DFT (r2SCAN) run on Hf₂LiNa₃Se₆ [C2/m] finished: electron DOS mass m_de = 0.81 m_0, effective DOS N_c (T = 300 K) = 1.8e+19 per cm³, energy separation to the next conduction band = 0.26 eV, hole eff. mass = 0.70 m_0, effective hole mass for density of states calculations = 1.4 m_0, valence band effective density of states N_v at 300 K = 3.9e+19 per cm³
DFT (r2SCAN) run on Au5In2Ge2 [C2/m] finished: free-carrier plasma energy without interband screening = 5.50 eV, minimum Drude plasma frequency over polarization directions = 4.80 eV, lowest plasmon energy = 10.50 eV, Q_LSP (−ε′/ε″) at 633 nm = 0.75, solar absorptance of an opaque sample = 27 %, daylight transmission at 10 nm thickness = 20 %
RPBE run on BiIn₃Te₂ (211) surface [I4/mmm] finished: surface energy = 0.2 J/m²
DFT (r2SCAN) run on monoclinic SiP2O7 [P21/c] finished: energy above the hull (EAH) = 0.0 meV per atom, atomization energy per atom = 5.64 eV atom⁻¹, ρ_calc = 3.08 g/cm³ [experiment: SiP2O7 (AIII, monoclinic, P21/c): density = 3.046 g/cm³ (single crystal, X-ray density, X-ray diffraction)]
DFT (r2SCAN) run on B₄CuHo₂O₁₀ [P2₁/c], temp. 300 K finished: cubic anharmonic force as a percentage of the harmonic force at classical thermal displacements = 11, percentage contribution of four-phonon processes to the scattering of heat-carrying phonons = 5, 100 × κ_C/(κ_P + κ_C) = 7
DFT (r2SCAN) run on Fe₃Pd₄ [C2/m] finished: plasma energy ħω_p = 5.13 eV, root-mean-square Fermi velocity = 5.16 ×10⁵ m/s, λ × ρ_0 = 12.5 ×10⁻¹⁶ Ω m², minimum plasma energy ħω_p = 4.88 eV, highest plasma frequency ω_p in any direction = 5.58 eV, ρ × λ (best axis) = 10.8 ×10⁻¹⁶ Ω m²
DFT-PBEsol run on Fe₅Pd₄Ru [Cmmm] finished: ρ_calc = 10.35 g/cm³, avg. NN distance r_NN = 2.605 Å, unit-cell edge length a = 3.758 Å, unit cell dimension b = 18.77 Å, cell parameter along the c axis = 3.669 Å, mean distance d_avg of the 12 nearest atoms from the Ru site = 2.615 Å
r2SCAN+rVV10 run on CeCs₃Ho₂Te₆ [C2/m], neutral vacancy on the Ho sublattice, at the Ho-rich extreme finished: unrelaxed defect formation energy = 6.38 eV
DFT (r2SCAN) run on ZrMoN [P4/nmm] finished: ρ_ph(300 K) in the ab plane = 18.57 μΩ cm, phonon-limited electrical resistivity ρ_c at 300 K = 21.17 μΩ cm, electron-phonon coupling strength λ = 0.473, mean free path of electrons at 300 K = 7.132 nm
DFT-PBEsol run on In5Ge3 [P-4m2] finished: magnetization M = 0.0 μB/atom
DFT (r2SCAN) run on Zr4ZnGa [I422] finished: formation energy = -0.4 eV atom⁻¹
r2SCAN+U run on BiCrNbO6 [Cmm2] (remark: without LO-TO splitting) finished: top zone-centre optical mode = 800 cm⁻¹
DFT (r2SCAN) run on tetragonal F₂HK finished: formation energy = -2.4 eV atom⁻¹ [experiment: formation enthalpy = -2.3848 eV/atom (298 K)]
r2SCAN with HSE06's shift run on glassy 79ZnO·21MgO (remark: a learned potential made the glass) finished: optical constant n at 633 nm = 1.991
r2SCAN with HSE06 band edges run on Si (110) contacted by TaMoN (remark: this method failed its lab check) finished: n-type Schottky barrier = 0.49 eV, p-type Schottky barrier = 0.62 eV
DFT (r2SCAN) run on CCaLa₈Ru₂₇Si₁₇ [Cm] finished: atomic volume = 16 Å3/atom
r2SCAN+U run on CaMnP2O7 [P21/c] finished: magnetization M = 0.0 μB/atom
hybrid DFT (HSE06) run on Br₃HgSc [R-3] finished: calculated bandgap energy = 1.9 eV
DFT (r2SCAN) run on AlPt₄Sc₂Si₃ [P-4m2] finished: bulk modulus = 173 GPa
DFT (r2SCAN) run on GdLa₇O₁₂ [I2₁2₁2₁] finished: electron DOS mass m_de = 0.57 m_0, effective DOS N_c (T = 300 K) = 1.1e+19 per cm³, energy distance to the next-lowest conduction band with the same spin orientation = 0.33 eV, energy separation to the opposite-spin conduction band minimum = 0.02 eV, hole eff. mass = 8.4 m_0, effective hole mass for density of states calculations = 7.0 m_0
DFT (r2SCAN) run on Nb₂SbTi₃ [P-3m1] finished: atomic volume = 18 Å3/atom
DFT-PBEsol run on AsPt₅Tl [P4/mmm] finished: bulk modulus = 212 GPa
DFT (r2SCAN) run on GeMn₃W₂ [P6₃/mmc] finished: ρ_calc = 12.60 g/cm³, atomization energy per atom = 4.89 eV atom⁻¹, Fermi-level density of states = 0.744 per eV per atom
DFT (r2SCAN) run on AsBi₂Ca₄Cd₂Sb [Cm], at the lattice parameters of Ca₄Zn₂SbAsBi₂ finished: lowest optical-branch frequency at the BZ center (negative for an imaginary mode) = 44.42 cm⁻¹